DFT results

r2SCAN meta-GGA gives the 119Sn nuclear gamma resonance (NGR) spectrum of SnNiGe (Pnma) an isomer shift against CaSnO3 or SnO2 (Sn) of 1.90 mm/s, a quadrupole splitting (Sn) of -0.29 mm/s, a field gradient Vzz (Sn) of 3.42 ×10²¹ V/m² and a field gradient's asymmetry (Sn) of 0.31.
r2SCAN meta-GGA gives the 119Sn nuclear gamma resonance (NGR) spectrum of SnAuMg4 (R-3m) an isomer shift against CaSnO3 or SnO2 (Sn) of 1.89 mm/s, a quadrupole splitting (Sn) of -0.94 mm/s, a field gradient Vzz (Sn) of 11.3 ×10²¹ V/m² and a field gradient's asymmetry (Sn) of 0.00.
r2SCAN meta-GGA predicts that the 119Sn Mössbauer spectrum of CrSnSeF2 (P4/mmm) has an isomer shift against CaSnO3 or SnO2 (Sn) of 3.81 mm/s, a quadrupole splitting (Sn) of -1.80 mm/s, a field gradient Vzz (Sn) of 21.7 ×10²¹ V/m² and a field gradient's asymmetry (Sn) of 0.00.
r2SCAN+rVV10 gives the 119Sn nuclear gamma resonance (NGR) spectrum of SnGa2Te4 (Cccm) an isomer shift against CaSnO3 or SnO2 (Sn) of 3.75 mm/s, a quadrupole splitting (Sn) of 0.28 mm/s, a field gradient Vzz (Sn) of 2.93 ×10²¹ V/m² and a field gradient's asymmetry (Sn) of 0.98.
r2SCAN meta-GGA predicts that the 119Sn nuclear gamma resonance (NGR) spectrum of Sn2Sr3Si2 (Immm) has an isomer shift against CaSnO3 or SnO2 (Sn) of 1.95 mm/s, a quadrupole splitting (Sn) of 1.54 mm/s, a field gradient Vzz (Sn) of -18.2 ×10²¹ V/m² and a field gradient's asymmetry (Sn) of 0.36.
r2SCAN+rVV10 predicts that the 119Sn nuclear gamma resonance (NGR) spectrum of Sn4Rb3Br12 (Im-3) has an isomer shift against CaSnO3 or SnO2 (Sn) of 3.67 mm/s, a quadrupole splitting (Sn) of -0.13 mm/s, a field gradient Vzz (Sn) of 1.57 ×10²¹ V/m² and a field gradient's asymmetry (Sn) of 0.00.
r2SCAN meta-GGA gives the 119Sn nuclear gamma resonance (NGR) spectrum of SnPtNd (Pnma) an isomer shift against CaSnO3 or SnO2 (Sn) of 1.67 mm/s, a quadrupole splitting (Sn) of -0.71 mm/s, a field gradient Vzz (Sn) of 8.59 ×10²¹ V/m² and a field gradient's asymmetry (Sn) of 0.12.
r2SCAN meta-GGA gives the 119Sn Mössbauer spectrum of Ba3FeSn2O9 (P-3m1) an isomer shift against CaSnO3 or SnO2 (Sn) of 0.14 mm/s, a quadrupole splitting (Sn) of 0.09 mm/s, a field gradient Vzz (Sn) of -1.04 ×10²¹ V/m² and a field gradient's asymmetry (Sn) of 0.00.
r2SCAN meta-GGA predicts that the 119Sn nuclear gamma resonance (NGR) spectrum of SnPt2SrGe (P4/nmm) has an isomer shift against CaSnO3 or SnO2 (Sn) of 1.71 mm/s, a quadrupole splitting (Sn) of 1.02 mm/s, a field gradient Vzz (Sn) of -12.3 ×10²¹ V/m² and a field gradient's asymmetry (Sn) of 0.00.
r2SCAN meta-GGA gives the 119Sn nuclear gamma resonance (NGR) spectrum of SnCuYS3 (Cmcm) an isomer shift against CaSnO3 or SnO2 (Sn) of 4.08 mm/s, a quadrupole splitting (Sn) of 0.37 mm/s, a field gradient Vzz (Sn) of -4.07 ×10²¹ V/m² and a field gradient's asymmetry (Sn) of 0.75.
r2SCAN meta-GGA predicts that the 119Sn Mössbauer spectrum of MgSnVCl6 (P-31c) has an isomer shift against CaSnO3 or SnO2 (Sn) of 4.41 mm/s, a quadrupole splitting (Sn) of 0.13 mm/s, a field gradient Vzz (Sn) of -1.55 ×10²¹ V/m² and a field gradient's asymmetry (Sn) of 0.00.